First-principles data

beta-HgCrO<sub>4</sub>, neutral Va<sub>Hg</sub> center, at the Hg-rich extreme by r²SCAN -> variation of the total magnetic moment 0.0 μB
Ca<sub>2</sub>MnSbO<sub>6</sub> in P2<sub>1</sub>/m, neutral Va<sub>Sb</sub> center, at the Sb-rich extreme by r2SCAN+U -> variation of the total magnetic moment 1 μB
WCoSr$_{2}$O$_{6}$ in P$\bar{1}$, neutral Va$_{\mathrm{O}}$, site 2i at 0.29 0.52 0.29, O-rich by r2SCAN+U -> variation of the total magnetic moment 0.0 μB
chalcopyrite ZnGeAs<sub>2</sub> in I-42d, neutral Va<sub>Ge</sub> center, at the Ge-rich extreme by r²SCAN (remark: ends as As on Ge's site beside a vacancy of As) -> variation of the total magnetic moment 0.0 μB